Calculated properties

Formula; Symmetry; Functional; Result
TiS2Cl2; C2/m; HSE06+D3; "unit-cell volume 405.6 Å³; number of formula units Z 4; volume per atom 20.28 Å³"
Al3RuLa; Pm-3m, No. 221; r2SCAN; "unit-cell volume 104.4 Å³; number of atoms in the cell 5; volume per atom 20.89 Å³"